Simulation summary

Pt5B (space group P21/c, monoclinic) was studied in r2SCAN meta-GGA, where its mean Bader charge (Pt) equals -0.12 e and its mean Bader charge (B) equals 0.62 e.
Within r2SCAN meta-GGA, Cu7Co (space group Fm-3m, cubic) is found to have a mean Bader charge (Co) of 0.17 e and a mean Bader charge (Cu) of -0.02 e.
Within r2SCAN+U, Li2FeP2O7 (space group P21) is found to have a mean Bader charge (Li) of 0.91 e, a mean Bader charge (Fe) of 1.56 e, a mean Bader charge (P) of 3.88 e and a mean Bader charge (O) of -1.59 e.
AmK5O6 (space group C2/m, monoclinic) was studied in r2SCAN meta-GGA, where its mean Bader charge (K) equals 0.83 e, its mean Bader charge (Am) equals 2.54 e and its mean Bader charge (O) equals -1.11 e.
IrRh5 (space group P4/mmm, tetragonal) was studied in r2SCAN meta-GGA, where its mean Bader charge (Rh) equals 0.02 e and its mean Bader charge (Ir) equals -0.09 e.
Within r2SCAN meta-GGA, AlMnFe2 (space group I4mm, tetragonal) is found to have a mean Bader charge (Fe) of -0.48 e, a mean Bader charge (Mn) of -0.15 e and a mean Bader charge (Al) of 1.10 e.
Within r2SCAN+rVV10, C4H14Cl4HgN2 (space group P21/c) is found to have a mean Bader charge (N) of -1.13 e, a mean Bader charge (H) of 0.23 e, a mean Bader charge (Hg) of 0.92 e, a mean Bader charge (C) of 0.15 e and a mean Bader charge (Cl) of -0.63 e.
Within r2SCAN meta-GGA, AgAu2Sn8 (space group C2/m) is found to have a mean Bader charge (Ag) of -0.33 e, a mean Bader charge (Au) of -0.91 e and a mean Bader charge (Sn) of 0.27 e.
Mg2Ni3P (space group R-3m) was studied in r2SCAN meta-GGA, where its mean Bader charge (Mg) equals 1.60 e, its mean Bader charge (Ni) equals -0.74 e and its mean Bader charge (P) equals -0.97 e.
Within r2SCAN meta-GGA, ZnFe2 (space group Cmcm, orthorhombic) is found to have a mean Bader charge (Fe) of 0.02 e and a mean Bader charge (Zn) of -0.04 e.
C4H4CdCl2N6 (space group C2/c) was studied in r2SCAN+rVV10, where its mean Bader charge (Cd) equals 1.25 e, its mean Bader charge (C) equals 1.07 e, its mean Bader charge (N) equals -0.84 e, its mean Bader charge (H) equals 0.21 e and its mean Bader charge (Cl) equals -0.68 e.
TaNa2PN4 (space group I-4, tetragonal) was studied in r2SCAN meta-GGA, where its mean Bader charge (Na) equals 0.86 e, its mean Bader charge (Ta) equals 2.52 e, its mean Bader charge (P) equals 3.58 e and its mean Bader charge (N) equals -1.96 e.
AlBaGe (space group P63/mmc, hexagonal) was studied in r2SCAN meta-GGA, where its mean Bader charge (Ba) equals 1.16 e, its mean Bader charge (Al) equals 1.04 e and its mean Bader charge (Ge) equals -2.20 e.
Within r2SCAN meta-GGA, ZnAg4 (space group I4/m, tetragonal) is found to have a mean Bader charge (Ag) of -0.08 e and a mean Bader charge (Zn) of 0.33 e.
IrTl2NaCl6 (space group Fm-3m, cubic) was studied in r2SCAN+rVV10, where its mean Bader charge (Na) equals 0.88 e, its mean Bader charge (Tl) equals 0.79 e, its mean Bader charge (Ir) equals 1.09 e and its mean Bader charge (Cl) equals -0.59 e.
Within r2SCAN meta-GGA, Li2DyYS4 (space group P2/m) is found to have a mean Bader charge (Li) of 0.91 e, a mean Bader charge (Dy) of 1.95 e, a mean Bader charge (Y) of 2.02 e and a mean Bader charge (S) of -1.45 e.
Within r2SCAN meta-GGA, Sc2Sm2BaO7 (space group P42/mnm, tetragonal) is found to have a mean Bader charge (Ba) of 1.54 e, a mean Bader charge (Sm) of 2.16 e, a mean Bader charge (Sc) of 2.06 e and a mean Bader charge (O) of -1.42 e.
Ni4Mo4O19 (space group P1, triclinic) was studied in r2SCAN+U, where its mean Bader charge (Ni) equals 1.46 e, its mean Bader charge (Mo) equals 2.78 e and its mean Bader charge (O) equals -0.89 e.
Within r2SCAN+rVV10, HgTl2Cl4 (space group Pbam, orthorhombic) is found to have a mean Bader charge (Tl) of 0.74 e, a mean Bader charge (Hg) of 0.95 e and a mean Bader charge (Cl) of -0.61 e.
Ti4VB6 (space group Cmmm) was studied in r2SCAN meta-GGA, where its mean Bader charge (Ti) equals 1.30 e, its mean Bader charge (V) equals 1.31 e and its mean Bader charge (B) equals -1.08 e.
NaCuScCl5 (space group C2/c) was studied in r2SCAN meta-GGA, where its mean Bader charge (Na) equals 0.91 e, its mean Bader charge (Cu) equals 0.70 e, its mean Bader charge (Sc) equals 2.00 e and its mean Bader charge (Cl) equals -0.72 e.
Co7P4 (space group P-6m2, hexagonal) was studied in r2SCAN meta-GGA, where its mean Bader charge (Co) equals 0.25 e and its mean Bader charge (P) equals -0.44 e.
Within r2SCAN meta-GGA, MgRhF6 (space group P312) is found to have a mean Bader charge (Mg) of 1.81 e, a mean Bader charge (Rh) of 2.07 e and a mean Bader charge (F) of -0.65 e.
In3IrLa3Si2 (space group P-62m, hexagonal) was studied in r2SCAN meta-GGA, where its mean Bader charge (La) equals 1.40 e, its mean Bader charge (Ir) equals -1.61 e, its mean Bader charge (In) equals 0.07 e and its mean Bader charge (Si) equals -1.40 e.